Simulation summary

Compound, Symmetry, Functional, Result
HfTiSi2O8, "I-4m2, No. 119", r²SCAN, unit cell volume (24 atoms) 245.5 Å³; volume per atom 10.23 Å³
YSc2AlN4, "R3m, No. 160", PET-MAD-S 1.6+D3(BJ) (machine-learned potential), "unit cell volume (hexagonal axes, 24 atoms) 268.4 Å³; volume per atom 11.18 Å³"
NaWO3, "Pm-3m, No. 221", r2SCAN+rVV10, unit cell volume 57.90 Å³; number of atoms in the cell 5
wolframite InTaO4, -, r2SCAN+rVV10, unit cell volume 143.9 Å³; number of atoms in the cell 12; volume per atom 11.99 Å³
Ca8Pd, "Fm-3m, No. 225", LDA, unit cell volume 1262 Å³; number of atoms in the cell 36; volume per atom 35.05 Å³
Hf5Nb3, Immm, r²SCAN, unit cell volume 331.2 Å³; number of formula units Z 2; volume per atom 20.70 Å³
LaHfGe, Fmmm, GGA-PBEsol, unit cell volume 578.1 Å³; number of formula units Z 8
CuSn4, Ccce, GGA-PBEsol, unit cell volume 466.8 Å³; number of atoms in the cell 20
In4Al2P5As, "P3m1, No. 156", GFN1-xTB (tight binding), unit cell volume 295.9 Å³; number of formula units Z 1; volume per atom 24.65 Å³
LaScO3, "P3m1, No. 156", LDA, unit cell volume 66.28 Å³; number of atoms in the cell 5
TiVS4, "P-3m1, No. 164", PBE+D3(BJ), unit cell volume 203.3 Å³; number of atoms in the cell 12; volume per atom 16.94 Å³
Ru2ZnAs2, P-4c2, HSE, unit cell volume (20 atoms) 302.0 Å³